{"formula": "86.4ZrO2-9.7Ga2O3-4Nb2O5 glass (mol%)", "xc": "r²SCAN with HSE06's shift", "remark": "a learned potential made the glass", "calculated Tauc gap [eV]": 4.756, "refractive index at 633 nm": 2.167}
{"formula": "amorphous Ge33S31Te29Se7", "xc": "r²SCAN with HSE06's shift", "remark": "a learned potential made the glass; this method failed a lab check: Tauc gap, between like materials", "calculated Tauc gap [eV]": 0.836}
{"formula": "64.8HfO2-25.3SiO2-6Ta2O5-3.8La2O3 glass (mol%)", "xc": "r²SCAN with HSE06's shift", "remark": "a learned potential made the glass", "calculated Tauc gap [eV]": 5.268, "refractive index at 633 nm": 1.955}
{"formula": "77.3SiO2-22.7Y2O3 glass (mol%)", "xc": "r²SCAN with HSE06's shift", "remark": "a learned potential made the glass", "calculated Tauc gap [eV]": 6.465, "refractive index at 633 nm": 1.667}
{"formula": "78Al2O3-22Ta2O5 glass (mol%)", "xc": "r²SCAN with HSE06's shift", "remark": "a learned potential made the glass", "calculated Tauc gap [eV]": 5.120, "refractive index at 633 nm": 1.798}
{"formula": "amorphous Ge28Sn6Se66", "xc": "r²SCAN with HSE06's shift", "remark": "a learned potential made the glass; this method failed a lab check: Tauc gap, between like materials", "calculated Tauc gap [eV]": 1.450}
{"formula": "amorphous Ta51Si31Ti10Ga8 oxide", "xc": "r²SCAN with HSE06's shift", "remark": "a learned potential made the glass", "calculated Tauc gap [eV]": 4.609, "refractive index at 633 nm": 1.914}
{"formula": "Sb57Se43 glass", "xc": "r²SCAN with HSE06's shift", "remark": "a learned potential made the glass; this method failed a lab check: Tauc gap, between like materials", "calculated Tauc gap [eV]": 0.718}
{"formula": "56.2SiO2-22.9GeO2-16.7TiO2-4.2B2O3 glass (mol%)", "xc": "r²SCAN with HSE06's shift", "remark": "a learned potential made the glass", "calculated Tauc gap [eV]": 4.807, "refractive index at 633 nm": 1.598}
{"formula": "amorphous Ta44W33Nb23 oxide", "xc": "r²SCAN with HSE06's shift", "remark": "a learned potential made the glass", "calculated Tauc gap [eV]": 4.087, "refractive index at 633 nm": 1.996}
{"formula": "As35Sb30Se35 glass", "xc": "r²SCAN with HSE06's shift", "remark": "a learned potential made the glass; this method failed a lab check: Tauc gap, between like materials", "calculated Tauc gap [eV]": 0.737}
{"formula": "80.2SiO2-16.8P2O5-3K2O glass (mol%)", "xc": "r²SCAN with HSE06's shift", "remark": "a learned potential made the glass", "calculated Tauc gap [eV]": 7.585, "refractive index at 633 nm": 1.477}
{"formula": "As40Ge19Se41 glass", "xc": "r²SCAN with HSE06's shift", "remark": "a learned potential made the glass; this method failed a lab check: Tauc gap, between like materials", "calculated Tauc gap [eV]": 1.313}
{"formula": "85.4HfO2-10.4ZrO2-4.2Al2O3 glass (mol%)", "xc": "r²SCAN with HSE06's shift", "remark": "a learned potential made the glass", "calculated Tauc gap [eV]": 5.418, "refractive index at 633 nm": 2.076}
{"formula": "amorphous Si43Al34B23 oxide", "xc": "r²SCAN with HSE06's shift", "remark": "a learned potential made the glass", "calculated Tauc gap [eV]": 6.918, "refractive index at 633 nm": 1.523}
{"formula": "As29Ge15Se56 glass", "xc": "r²SCAN with HSE06's shift", "remark": "a learned potential made the glass; this method failed a lab check: Tauc gap, between like materials", "calculated Tauc gap [eV]": 1.612}
{"formula": "Hf0.41Al0.39Si0.2O0.81N0.663 glass", "xc": "r²SCAN with HSE06's shift", "remark": "a learned potential made the glass", "calculated Tauc gap [eV]": 3.932, "refractive index at 633 nm": 2.117}
{"formula": "63.9SiO2-23.1B2O3-12.9P2O5 glass (mol%)", "xc": "r²SCAN with HSE06's shift", "remark": "a learned potential made the glass", "calculated Tauc gap [eV]": 7.53, "refractive index at 633 nm": 1.471}
{"formula": "67.8HfO2-23ZrO2-9.3Al2O3 glass (mol%)", "xc": "r²SCAN with HSE06's shift", "remark": "a learned potential made the glass", "calculated Tauc gap [eV]": 5.292, "refractive index at 633 nm": 2.089}
{"formula": "amorphous Ta95Hf5 oxide", "xc": "r²SCAN with HSE06's shift", "remark": "a learned potential made the glass", "calculated Tauc gap [eV]": 4.628, "refractive index at 633 nm": 2.135}
{"formula": "Ge33S40Se27 glass", "xc": "r²SCAN with HSE06's shift", "remark": "a learned potential made the glass; this method failed a lab check: Tauc gap, between like materials", "calculated Tauc gap [eV]": 1.92}
{"formula": "34.2Ta2O5-34.9SiO2-30.9TiO2 glass (mol%)", "xc": "r²SCAN with HSE06's shift", "remark": "a learned potential made the glass", "calculated Tauc gap [eV]": 4.419, "refractive index at 633 nm": 1.996}
{"formula": "amorphous Sb36Ge28S19Te17", "xc": "r²SCAN with HSE06's shift", "remark": "a learned potential made the glass; this method failed a lab check: Tauc gap, between like materials", "calculated Tauc gap [eV]": 0.435}
{"formula": "92.5TiO2-7.5Ta2O5 glass (mol%)", "xc": "r²SCAN with HSE06's shift", "remark": "a learned potential made the glass", "calculated Tauc gap [eV]": 4.071, "refractive index at 633 nm": 2.389}